DFT results

| formula | symmetry | case | method | isomer shift against NpAl2 (Np) [mm/s] |
|---|---|---|---|---|
| NpPm₃K₃S₈ | R3̄m | 237Np Mössbauer parameters | r²SCAN+rVV10 | -4 |
| Li2AgNpS4 | P2/m | 237Np Mössbauer spectrum | DFT-r2SCAN | -11 |